compound & space group & functional & relative increase in electrical resistivity with temperature at 300 K [% per K] & specific electrical resistance at 77 K [micro-ohm cm] & ρ_wire (8 nm, 300 K, best of three axes) [micro-ohm cm] & current-weighted average electron MFP ⟨ℓ⟩ at 300 K [nm] & transport relaxation time τtr (Drude model, 300 K) [fs] & electronic part of the thermal conductivity at 300 K derived from the electrical resistivity via the W–F law [W/(m·K)] \\
\hline
C2 Co1 Sc1 & P4/nmm, No. 129 & DFT (r2SCAN) & 0.49 & 0.68 & 28 & 30 & 54 & 64 \\
LaRh2Sn2 & P4/nmm & PBEsol + SOC & 0.34 & 10 & 47 & 3.4 & 7.0 & 15 \\
Ta2PdS6 & C2/m & PBEsol + SOC & 0.37 & 12 & 37 & 6.5 & 13 & 9.1 \\
Cu1 La4 Pd12 & Im3̄m, No. 229 & DFT (r2SCAN) & 0.34 & 2.2 & 33 & 27 & 34 & 70 \\
Ge2 Pd2 Th1 & I4/mmm, No. 139 & DFT (r2SCAN) & 0.35 & 4.5 & 22 & 6.4 & 8.8 & 33 \\
Nb1 Te3 & Cmcm, No. 63 & PBEsol + SOC & 0.35 & 10 & 37 & 4.9 & 10 & 13 \\
Hf2 Ir2 La1 & I4/mmm, No. 139 & PBEsol + SOC & 0.35 & 10 & 57 & 3.3 & 8.3 & 15 \\
ZrTaC2 & R-3m & PBEsol + SOC & 0.46 & 1.5 & 29 & 7.0 & 8.6 & 47 \\
Ti3 W1 & Cmcm, No. 63 & PBEsol + SOC & 0.36 & 21 & 130 & 1.0 & 3.1 & 6.1 \\
N3 Sc1 Zr2 & Immm, No. 71 & DFT (r2SCAN) & 0.46 & 0.82 & 20 & 7.8 & 7.8 & 56 \\
Sb4 Sc5 Te1 & I4/m, No. 87 & PBEsol + SOC & 0.37 & 2.7 & 36 & 14 & 22 & 38 \\
Al1 As1 Hf4 & I422, No. 97 & DFT (r2SCAN) & 0.35 & 5.8 & 39 & 9.8 & 18 & 23 \\
Al8 Cu4 Tb1 & I4/mmm, No. 139 & DFT (r2SCAN) & 0.39 & 1.7 & 33 & 14 & 18 & 54 \\
Nb7 P4 & C2/m, No. 12 & DFT (PBEsol) & 0.38 & 12 & 97 & 2.5 & 8.0 & 7.8 \\
Er1 Zn2 & Imma, No. 74 & DFT (r2SCAN) & 0.35 & 5.5 & 32 & 5.8 & 9.1 & 26 \\
AlB2-type ZrB₂ & P6/mmm, No. 191 & DFT (r2SCAN) & 0.52 & 0.25 & 29 & 47 & 46 & 140 \\
Ni4GeSi3 & P21/m & DFT (PBEsol) & 0.38 & 1.2 & 18 & 14 & 19 & 74 \\
HfZr3C4 & Pm-3m & DFT (r2SCAN) & 0.51 & 1.0 & 47 & 21 & 27 & 40 \\